{"formula": "rhombohedral GeSnTe2", "sg": "R3m", "case": "indium on the tin site", "xc": "r²SCAN+rVV10 with HSE06 band edges", "transition level above valence band (0/-1) [eV]": 0.01, "transition level below conduction band (0/-1) [eV]": 0.27}
{"formula": "HZO", "sg": "Pc", "case": "yttrium-lanthanum pair (Y_Zr–La_Zr), compositionally ordered alloy", "xc": "r2SCAN", "remark": "the host may rearrange around La_Zr–Y_Zr(+1)", "transition level above valence band (+1/0) [eV]": 0.09}
{"formula": "monoclinic MoO7TeZn2", "sg": "P21", "case": "molybdenum-on-tellurium antisite defect", "xc": "r²SCAN with HSE06 band edges", "transition level above valence band (+2/+1) [eV]": 2.61, "transition level below conduction band (+2/+1) [eV]": 2.19, "transition level above valence band (+1/0) [eV]": 3.41, "transition level below conduction band (+1/0) [eV]": 1.39, "transition level above valence band (0/-1) [eV]": 4.21, "transition level below conduction band (0/-1) [eV]": 0.59}
{"formula": "tetragonal BaPt2S3", "sg": "P41212", "case": "potassium on the barium site", "xc": "r²SCAN with HSE06 band edges", "transition level above valence band (0/-1) [eV]": 0.06, "transition level below conduction band (0/-1) [eV]": 2.01}
{"formula": "cubic Au3Bi4Sm3", "sg": "I-43d", "case": "gold vacancy", "xc": "HSE06", "remark": "4f levels left out", "transition level above valence band (0/-1) [eV]": 0.00, "transition level below conduction band (0/-1) [eV]": 0.77}
{"formula": "zincblende silicon carbide", "case": "cobalt on the carbon site", "xc": "r²SCAN with HSE06 band edges", "remark": "further charges may be stable", "transition level above valence band (+2/+1) [eV]": 0.57, "transition level below conduction band (+2/+1) [eV]": 1.66}
{"formula": "olivine-type Mg2Se4Si", "case": "selenium-on-silicon antisite defect", "xc": "r²SCAN with HSE06 band edges", "transition level above valence band (+2/+1) [eV]": 0.14, "transition level below conduction band (+2/+1) [eV]": 2.93, "transition level above valence band (+1/0) [eV]": 0.67, "transition level below conduction band (+1/0) [eV]": 2.40, "transition level above valence band (0/-1) [eV]": 1.69, "transition level below conduction band (0/-1) [eV]": 1.37}
{"formula": "trigonal O4Rb2TbY", "sg": "P-3m1", "case": "magnesium on the yttrium site", "xc": "HSE06", "remark": "further charges may be stable; 4f levels left out", "transition level above valence band (+1/-1) [eV]": 1.03, "transition level below conduction band (+1/-1) [eV]": 4.27}
{"formula": "orthorhombic BeHgS2", "sg": "Pna21", "case": "mercury vacancy", "xc": "r²SCAN with HSE06 band edges", "remark": "further charges may be stable", "transition level above valence band (+2/-1) [eV]": 0.78, "transition level below conduction band (+2/-1) [eV]": 1.80, "transition level above valence band (-1/-2) [eV]": 0.79, "transition level below conduction band (-1/-2) [eV]": 1.78}
{"formula": "Rb2Se2", "sg": "P-62m", "case": "N on Se's site, site 2e at 0 0 0.3", "xc": "r²SCAN+rVV10 with HSE06 band edges", "remark": "further charges may be stable", "transition level above valence band (+1/0) [eV]": 0.93, "transition level below conduction band (+1/0) [eV]": 0.95}
{"formula": "MgCdZn2Se4", "sg": "I-42m", "case": "N on Se's site", "xc": "r²SCAN+rVV10 with HSE06 band edges", "remark": "further charges may be stable", "transition level above valence band (0/-1) [eV]": 0.34, "transition level below conduction band (0/-1) [eV]": 2.09}
{"formula": "trigonal Ag2AlInO4", "sg": "P-3m1", "case": "indium vacancy", "xc": "r²SCAN with HSE06 band edges", "remark": "further charges may be stable", "transition level above valence band (+1/-1) [eV]": 0.53, "transition level below conduction band (+1/-1) [eV]": 1.52, "transition level above valence band (-2/-3) [eV]": 1.23, "transition level below conduction band (-2/-3) [eV]": 0.82}
{"formula": "orthorhombic BiInS3", "sg": "Pnma", "case": "magnesium on the indium site", "xc": "HSE06", "transition level above valence band (+1/-1) [eV]": 0.64, "transition level below conduction band (+1/-1) [eV]": 1.53}
{"formula": "orthorhombic Bi3GaS6", "sg": "Cmc21", "case": "sulfur vacancy, on the 8b lattice site at 0.16, 0.03, 0.29", "xc": "HSE06", "remark": "further charges may be stable", "transition level above valence band (+2/0) [eV]": 1.60, "transition level below conduction band (+2/0) [eV]": 0.54}
{"formula": "monoclinic AlNbO4", "sg": "C2/m", "case": "F on O's site, site 4i at 0.37 0 0.81", "xc": "HSE06", "remark": "further charges may be stable", "transition level above valence band (+1/0) [eV]": 3.97, "transition level below conduction band (+1/0) [eV]": 0.70}
{"formula": "orthorhombic GeO4Sn", "sg": "Cmmm", "case": "chlorine on the oxygen site, 4i site at (0, 0.32, 0)", "xc": "r²SCAN with HSE06 band edges", "remark": "further charges may be stable", "transition level above valence band (+1/0) [eV]": 2.95, "transition level below conduction band (+1/0) [eV]": 0.02}
{"formula": "cubic AlGa3N4", "sg": "P-43m", "case": "nitrogen self-interstitial", "xc": "HSE06", "transition level above valence band (+2/+1) [eV]": 0.40, "transition level below conduction band (+2/+1) [eV]": 3.23, "transition level above valence band (+1/0) [eV]": 2.32, "transition level below conduction band (+1/0) [eV]": 1.31, "transition level above valence band (0/-1) [eV]": 2.68, "transition level below conduction band (0/-1) [eV]": 0.95}
{"formula": "orthorhombic AuK2P", "sg": "Cmcm", "case": "sulfur on the phosphorus site", "xc": "r²SCAN+rVV10 with HSE06 band edges", "transition level above valence band (+1/0) [eV]": 1.46, "transition level below conduction band (+1/0) [eV]": 0.03}
{"formula": "alpha-O5TiY2", "case": "titanium self-interstitial", "xc": "r²SCAN with HSE06 band edges", "remark": "further charges may be stable", "transition level above valence band (+1/0) [eV]": 4.78, "transition level below conduction band (+1/0) [eV]": 0.41}
{"formula": "aragonite CaCO3", "sg": "Pnma", "case": "O vacancy, site 8d at 0.09 0.03 0.82", "xc": "DD-RSH-CAM", "transition level above valence band (-1/-2) [eV]": 7.50, "transition level below conduction band (-1/-2) [eV]": 1.55}
{"formula": "rhombohedral B6HfO18Sr7", "sg": "R-3", "case": "strontium-on-hafnium antisite defect", "xc": "DD-RSH-CAM", "remark": "further charges may be stable", "transition level above valence band (-1/-2) [eV]": 2.69, "transition level below conduction band (-1/-2) [eV]": 5.60}
{"formula": "orthorhombic Lu2O6W", "sg": "P212121", "case": "lutetium vacancy, Wyckoff site 4a, x = 0.01, y = 0.1, z = 0.47", "xc": "r²SCAN with HSE06 band edges", "remark": "further charges may be stable", "transition level above valence band (+2/+1) [eV]": 1.46, "transition level below conduction band (+2/+1) [eV]": 3.51, "transition level above valence band (+1/-2) [eV]": 1.76, "transition level below conduction band (+1/-2) [eV]": 3.20, "transition level above valence band (-2/-3) [eV]": 2.03, "transition level below conduction band (-2/-3) [eV]": 2.94}
{"formula": "triclinic C15H15NO8", "sg": "P-1", "case": "fluorine on the oxygen site, 2i site at (0.05, 0.11, 0.1)", "xc": "r²SCAN+rVV10 with HSE06 band edges", "transition level above valence band (+1/0) [eV]": 1.33, "transition level below conduction band (+1/0) [eV]": 1.94}
{"formula": "amorphous TiO2", "case": "Ti vacancy, mean over sites", "xc": "r2SCAN", "remark": "the same calculation in HSE06 failed its lab check; a learned potential made the glass", "transition level above valence band (-2/-3) [eV]": 1.77, "transition level above valence band (-3/-4) [eV]": 0.76, "transition level above valence band (-2/-4) [eV]": 1.26}
{"formula": "cubic carbon", "sg": "Fd-3m", "case": "substitutional sodium atom", "xc": "r²SCAN with HSE06 band edges", "transition level above valence band (-1/-2) [eV]": 4.20, "transition level below conduction band (-1/-2) [eV]": 1.10, "transition level above valence band (-2/-3) [eV]": 4.91, "transition level below conduction band (-2/-3) [eV]": 0.39}
{"formula": "monazite-type BiPO4", "sg": "P21/c", "case": "Sn on Bi's site", "xc": "HSE06", "transition level above valence band (+1/-1) [eV]": 2.46, "transition level below conduction band (+1/-1) [eV]": 2.87}
{"formula": "MgHgO2", "sg": "R-3m", "case": "Hg vacancy", "xc": "r²SCAN with HSE06 band edges", "transition level above valence band (+2/+1) [eV]": 0.35, "transition level below conduction band (+2/+1) [eV]": 2.87, "transition level above valence band (+1/0) [eV]": 1.81, "transition level below conduction band (+1/0) [eV]": 1.41, "transition level above valence band (0/-1) [eV]": 2.42, "transition level below conduction band (0/-1) [eV]": 0.79}
{"formula": "monoclinic O11Se2V2", "sg": "C2/c", "case": "molybdenum on the vanadium site", "xc": "r²SCAN with HSE06 band edges", "transition level above valence band (+1/0) [eV]": 2.85, "transition level below conduction band (+1/0) [eV]": 0.89, "transition level above valence band (0/-1) [eV]": 3.34}
{"formula": "Na3AgO2", "sg": "Ibam", "case": "Ag vacancy", "xc": "r²SCAN with HSE06 band edges", "remark": "further charges may be stable", "transition level above valence band (0/-1) [eV]": 0.87, "transition level below conduction band (0/-1) [eV]": 1.41}
{"formula": "monoclinic zirconium dioxide", "sg": "P21/c", "case": "lanthanum-hafnium pair (La_Zr–Hf_Zr)", "xc": "r2SCAN", "transition level above valence band (0/-1) [eV]": 0.19}
{"formula": "GaAl3As4", "sg": "P-43m", "case": "Fe on Ga's site", "xc": "HSE06", "transition level above valence band (0/-1) [eV]": 0.71, "transition level below conduction band (0/-1) [eV]": 1.19}
{"formula": "monoclinic Cu2Ga2STe3", "sg": "C2", "case": "gallium-on-copper antisite defect", "xc": "HSE06", "remark": "further charges may be stable", "transition level above valence band (+2/0) [eV]": 0.79, "transition level below conduction band (+2/0) [eV]": 0.69}